r2SCAN run on AuNZr2 in Cmcm finished: modulus of rigidity (G) = 84.1 GPa, Young's modulus (Y) = 218 GPa, Poisson's ratio (μ) = 0.30, mass density = 10.2 g/cm3, bulk modulus B = 179 GPa, elastic anisotropy index Aᵁ = 0.64
r2SCAN run on GaInSn2 in P4/mmm finished: modulus of rigidity (G) = 8.0 GPa, Young's modulus (Y) = 22.6 GPa, Poisson's ratio (μ) = 0.42, mass density = 7.06 g/cm3, bulk modulus B = 47.7 GPa, elastic anisotropy index Aᵁ = 1.3
r2SCAN run on Ca6O8Sb in Fm-3m finished: modulus of rigidity (G) = 66.8 GPa, Young's modulus (Y) = 165 GPa, Poisson's ratio (μ) = 0.24, mass density = 3.71 g/cm3, bulk modulus B = 104 GPa, elastic anisotropy index Aᵁ = 0.00
r2SCAN run on Ni3IrPt4 in I4/mmm finished: modulus of rigidity (G) = 108 GPa, Young's modulus (Y) = 284 GPa, Poisson's ratio (μ) = 0.31, mass density = 17.6 g/cm3, bulk modulus B = 250 GPa, elastic anisotropy index Aᵁ = 0.39